Computed values

ordered ZnS₀.₅Se₀.₅ (#115) was studied in DFT-PBEsol, where its formation energy per atom equals -0.74 eV atom⁻¹.